DFT results

When Ca on La's site next to a vacancy of La in rhombohedral LaAlO3 (space group R-3c) is calculated with r2SCAN (remark: Ca_La–v_La(-4) may not be converged), the lowest energy found relative to the nearest pair (charge -4, 5.36 Å apart) is -0.13 eV and the lowest energy found relative to the nearest pair (charge -4, 5.37 Å apart) is -0.14 eV. We ran r2SCAN on Ca on Hf's site next to In on Hf's site in monoclinic HfO2 (space group P21/c) and found that its lowest energy found relative to the nearest pair (charge -3, 4.54 Å apart) is -0.08 eV. We ran r2SCAN on the V<sub>Ga</sub>–Zn<sub>Ga</sub> center in cubic gallium antimonide and found that its lowest energy found relative to the nearest pair (charge -4, 6.13 Å apart) is -0.19 eV. We ran r2SCAN on Ge on Al's site next to Mg on Al's site in wurtzite AlN (space group P63mc) and found that its lowest energy found relative to the nearest pair (charge 0, 4.37 Å apart) is 0.18 eV. We ran r2SCAN on the V<sub>Zn</sub>–Si<sub>Zn</sub> center in wurtzite zinc oxide and found that its lowest energy found relative to the nearest pair (charge 0, 4.56 Å apart) is 0.63 eV. We ran r2SCAN on the Ca<sub>Y</sub>–Al<sub>Y</sub> center in cubic yttria and found that its lowest energy found relative to the nearest pair (charge -1, 5.31 Å apart) is 0.11 eV and its lowest energy found relative to the nearest pair (charge -1, 5.35 Å apart) is 0.13 eV. We ran r2SCAN on the O<sub>N</sub>–C<sub>N</sub> center in wurtzite gallium nitride (space group No. 186) and found that its lowest energy found relative to the nearest pair (charge 0, 4.5 Å apart) is 0.18 eV.